{"formula": "PbSe2", "sg": "Pa-3", "xc": "DFT (LDA)", "lowest optical phonon at the zone centre (negative if imaginary) [cm⁻¹]": 16.31}
{"formula": "CsCdP", "sg": "P63/mmc", "xc": "GAM", "lowest optical phonon at the zone centre (negative if imaginary) [cm⁻¹]": 20.90}
{"formula": "BiSeBr", "sg": "P21/m", "case": "on the lattice of BiTeBr", "xc": "r2SCAN+D3(BJ)", "lowest optical phonon at the zone centre (negative if imaginary) [cm⁻¹]": 30.39}
{"formula": "SnP", "sg": "R3m", "xc": "r2SCAN+rVV10", "lowest optical phonon at the zone centre (negative if imaginary) [cm⁻¹]": 47.94}
{"formula": "Ir3Cu", "sg": "P4/mmm", "xc": "DFT (PBEsol)", "lowest optical phonon at the zone centre (negative if imaginary) [cm⁻¹]": 110.3, "resistivity from phonons at 300 K (in the basal plane) [μΩ cm]": 5.534, "resistivity from phonons at 300 K (along c) [μΩ cm]": 6.482, "electron-phonon coupling constant λ": 0.230, "electrons' mean free path at 300 K [nm]": 11.83}
{"formula": "Ir2Rh2Cu", "sg": "Cm", "case": "at 20 GPa", "xc": "PET-OMAD-S (machine-learned potential)", "lowest optical phonon at the zone centre (negative if imaginary) [cm⁻¹]": 167.4}
{"formula": "K3AlF6", "sg": "R-3", "xc": "DFT (PBEsol)", "lowest optical phonon at the zone centre (negative if imaginary) [cm⁻¹]": 44.78}
{"formula": "B3AlN3As", "sg": "Cm", "xc": "DFT (PBEsol)", "lowest optical phonon at the zone centre (negative if imaginary) [cm⁻¹]": 190.9}
{"formula": "Mg4LaY", "sg": "F-43m", "case": "-3% biaxial strain in the (110) plane", "xc": "DFT (PBEsol)", "lowest optical phonon at the zone centre (negative if imaginary) [cm⁻¹]": 67.99}
{"formula": "MgY2Cu", "sg": "P4/mmm", "xc": "DFT (PBEsol)", "lowest optical phonon at the zone centre (negative if imaginary) [cm⁻¹]": 95.44, "resistivity from phonons at 300 K (along c) [μΩ cm]": 45.07, "electron-phonon coupling constant λ": 0.469, "electrons' mean free path at 300 K [nm]": 3.724}
{"formula": "skippenite (Bi2Se2Te)", "sg": "R-3m", "case": "+1.5% biaxial strain in the (0001) plane", "xc": "rVV10", "lowest optical phonon at the zone centre (negative if imaginary) [cm⁻¹]": 40.62}
{"formula": "ScRhNiCu", "sg": "F-43m", "xc": "HISS", "lowest optical phonon at the zone centre (negative if imaginary) [cm⁻¹]": 158.9}
{"formula": "VPdSb", "sg": "F-43m", "case": "at 2.5 GPa", "xc": "DFT (PBEsol)", "lowest optical phonon at the zone centre (negative if imaginary) [cm⁻¹]": 174.1}
{"formula": "LiNbIrTl", "sg": "F-43m", "xc": "PET-MAD-S 1.6+D3(BJ) (machine-learned potential)", "lowest optical phonon at the zone centre (negative if imaginary) [cm⁻¹]": 150.7, "mean lattice thermal conductivity at 300 K [W/(m K)]": 3.383, "mean lattice thermal conductivity at 300 K with a single isotope of each element [W/(m K)]": 3.397}
{"formula": "Nb2Ru3Co", "sg": "R-3m", "xc": "MACE-MPA-0 (machine-learned potential)", "lowest optical phonon at the zone centre (negative if imaginary) [cm⁻¹]": -68.91}
{"formula": "BaRu2C2", "sg": "I4/mmm", "xc": "DFT (PBEsol)", "lowest optical phonon at the zone centre (negative if imaginary) [cm⁻¹]": 69.08}
{"formula": "Ta3NbW2Mo2", "sg": "Pmm2", "xc": "PET-OMat-S (machine-learned potential)", "lowest optical phonon at the zone centre (negative if imaginary) [cm⁻¹]": 103.0}
{"formula": "infinite-layer CaCuO2", "case": "-2% uniaxial strain along [100]", "xc": "hybrid DFT (HSE06)", "lowest optical phonon at the zone centre (negative if imaginary) [cm⁻¹]": 148.5}
{"formula": "K2TlVSe4", "sg": "I-42m", "xc": "DFT (PBEsol)", "lowest optical phonon at the zone centre (negative if imaginary) [cm⁻¹]": 42.67}
{"formula": "Ga7P3AsSb3", "sg": "R3m", "xc": "DFT (PBEsol)", "lowest optical phonon at the zone centre (negative if imaginary) [cm⁻¹]": 30.01, "mean lattice thermal conductivity at 300 K [W/(m K)]": 13.85, "lattice thermal conductivity across the c axis at 300 K [W/(m K)]": 16.20, "lattice thermal conductivity along the c axis at 300 K [W/(m K)]": 9.144, "mean lattice thermal conductivity at 300 K with a single isotope of each element [W/(m K)]": 14.10}
{"formula": "CdHg2SnTe4", "sg": "I-4", "xc": "MACE-MPA-0 (machine-learned potential)", "lowest optical phonon at the zone centre (negative if imaginary) [cm⁻¹]": 15.37}
{"formula": "Ta2NbAsP2", "sg": "Amm2", "case": "-1% uniaxial strain along [001]", "xc": "hybrid DFT (HSE06)", "lowest optical phonon at the zone centre (negative if imaginary) [cm⁻¹]": 139.8}
{"formula": "In2Ga3P3As2", "sg": "R3m", "case": "+0.5% biaxial strain in the (11-20) plane", "xc": "DFT (PBEsol)", "lowest optical phonon at the zone centre (negative if imaginary) [cm⁻¹]": 37.55}
{"formula": "GeSi3", "sg": "P-4m2", "xc": "DFT (PBEsol)", "lowest optical phonon at the zone centre (negative if imaginary) [cm⁻¹]": 116.0, "lattice thermal conductivity across the c axis at 300 K [W/(m K)]": 75.53, "lab value": "Si0.75Ge0.25 (alloy, amorphous): thermal conductivity 0.76 W/(m K) (film, differential 3-omega)"}